{"compound": "CHf3N3Ta", "space_group": "P3m1, No. 156", "method": "TPSS", "remark": "doubtful: it includes the strain energy of another functional's geometry", "E_f [eV atom⁻¹]": -1.42}
{"compound": "AmLiO6SrTe", "space_group": "Pc, No. 7", "method": "r2SCAN", "size of the Sr NMR quadrupolar coupling CQ [MHz]": 41.5, "highest ν_NQR(Sr) [MHz]": 6.72, "Vzz(Te) [×10²¹ V/m²]": 0.90, "asymmetry parameter of the electric field gradient at Te": 0.35}
{"compound": "Al2GeS", "space_group": "I-42d", "method": "Boltzmann equation in r2SCAN+rVV10", "Wigner coherence term as a fraction of the total lattice thermal conductivity at 300 K (r2SCAN, Boltzmann transport) [%]": 1.00, "lattice thermal conductivity anisotropy ratio κ_max/κ_min at 300 K (BTE, r2SCAN)": 1.03, "minimum over directions of the lattice thermal conductivity κl at 300 K from r2SCAN Boltzmann transport [W/(m·K)]": 17.51, "mean relative phonon linewidth at 300 K (BTE, r2SCAN) [%]": 0.70, "Tr(κL)/3 at 300 K from DFT (r2SCAN) and the Boltzmann transport equation [W/(m·K)]": 17.67}
{"compound": "La2MgVN", "space_group": "P4/mmm", "method": "r2SCAN", "cell volume per atom [Å^3/atom]": 22.8}
{"compound": "ordered W0.5Mo0.5Se0.25Te1.75", "space_group": "Cm, No. 8", "system": "+2% biaxial strain in (100), no Poisson relaxation", "method": "rev-vdW-DF2", "strain energy [meV atom⁻¹]": 9.465, "mean biaxial stress (tension positive) [GPa]": 3.019}
{"compound": "F6InRh", "space_group": "C2/m, No. 12", "method": "r2SCAN+SOC", "valence-band spin-splitting energy [meV]": 0.00, "valence-band spin-splitting strength αv [eV Å]": 0.00, "SOC-induced conduction-band spin splitting [meV]": 0.00, "SOC-induced spin-splitting parameter α (conduction band) [eV Å]": 0.00}
{"compound": "NbMo", "space_group": "Fd-3m", "system": "(110) surface, slab: large", "method": "r2SCAN", "Ead of C using r²SCAN [eV]": 0.88, "Ead of O using r²SCAN [eV]": -2.20, "r2SCAN adsorption energy of C relative to that of O [eV]": 3.077}
{"compound": "CoPt6Rh", "space_group": "P4/mmm, No. 123", "method": "r2SCAN", "logarithmic derivative of the magnetic moment with respect to volume": 1.53, "B [GPa]": 247}
{"compound": "GaS4Sc5", "space_group": "I4/m, No. 87", "method": "r2SCAN", "Vzz(Ga) [×10²¹ V/m²]": 1.60, "asymmetry parameter of the electric field gradient at Ga": 0.00, "size of the Ga NMR quadrupolar coupling CQ [MHz]": 6.60, "highest ν_NQR(Ga) [MHz]": 3.30, "Vzz(S) [×10²¹ V/m²]": -0.64, "asymmetry parameter of the electric field gradient at S": 0.70}
{"compound": "CoNiZn2", "space_group": "P4/mmm, No. 123", "method": "r2SCAN", "Vzz(Co) [×10²¹ V/m²]": -2.27, "asymmetry parameter of the electric field gradient at Co": 0.02, "size of the Co NMR quadrupolar coupling CQ [MHz]": 23.1, "highest ν_NQR(Co) [MHz]": 4.94, "Vzz(Ni) [×10²¹ V/m²]": -1.39, "asymmetry parameter of the electric field gradient at Ni": 0.41}
{"compound": "Au2S2Sr", "space_group": "I41/amd, No. 141", "method": "r2SCAN and r2SCAN+rVV10", "ε(0)": 12.4}
{"compound": "BiBr6Li2Na", "space_group": "R3, No. 146", "method": "PET-OMat-S (machine-learned potential)", "minimum optical phonon frequency ω_min at the Γ point (imaginary modes negative) [cm^-1]": 44.97}
{"compound": "Bi2Cs3Sc", "space_group": "Ibam, No. 72", "method": "r2SCAN+rVV10", "dNN(Sc–Bi) [Å]": 2.96, "closest Cs–Cs contact distance [Å]": 3.81, "dNN(Cs–Bi) [Å]": 3.82}
{"compound": "As4Sn3", "space_group": "P-43m, No. 215", "method": "HSE06", "calculated band gap Eg [eV]": 1.09}
{"compound": "N2O3Ti3", "space_group": "Cmcm, No. 63", "method": "GW (G0W0 from r2SCAN)", "calculated smallest valence-to-conduction band separation at the same k-point [eV]": 2.89, "QP renormalization factor Z_VBM": 0.74, "Z(CBM)": 0.73}
{"compound": "Nb3Mo4", "space_group": "I4/mmm", "method": "r2SCAN", "bulk modulus K [GPa]": 231}